DFT results

P42/mnm SnO2(110) on Pnma Ca3SiO(100) / r²SCAN+rVV10 with HSE06 band edges / valence offset (film less substrate) -3.81 eV / conduction offset (film less substrate) -1.51 eV
HfAlC2 (space group P4/mmm) / WC / energy of formation -0.13 eV/atom
Rb5Se3 (space group No. 87) / r²SCAN+rVV10 / hole mass (in the ab plane) 7.3 m_e / hole mass (along c) 6.1 m_e
Ba2Cu2NiF12 (space group No. 2) / r²SCAN+U / mean phonon frequency (Ba) 91 cm-1 / mean phonon frequency (Cu) 281 cm-1 / mean phonon frequency (Ni) 252 cm-1 / mean phonon frequency (F) 289 cm-1
Pt2InS3 (space group No. 164) / DFT-HSE06 / theoretical band gap with spin-orbit coupling 0.00 eV
TiRh2Al (space group No. 225), same cell size and shape as TiCo2Al / DFT-r2SCAN / bulk modulus 376 GPa
amorphous Hf0.59Si0.41O1.15N0.567 / r²SCAN+rVV10 (remark: a learned potential made the glass) / Cahill-Pohl minimum thermal conductivity at 300 K 0.95 W/(m K) / Cahill-Pohl minimum thermal conductivity at high temperature 1.1 W/(m K) / longitudinal speed of sound 5.01 km/s / transverse speed of sound 2.71 km/s
BaInVF6 (space group No. 156) / r²SCAN+U (remark: without LO-TO splitting) / top optical phonon 518 cm-1